Crystal & Space group & Case & Method & Maximum PF/τ at 300 K [×10¹⁰ W/(m K² s)] & Maximum PF/τ at 600 K [×10¹⁰ W/(m K² s)] & Maximum PF/τ at 900 K [×10¹⁰ W/(m K² s)] \\
\hline
monoclinic ordered Bi$_{2}$Te$_{0.5}$S$_{2.5}$ & No. 12 & n-type carriers & HSE06 with spin–orbit coupling & 12 & 24 & 35 \\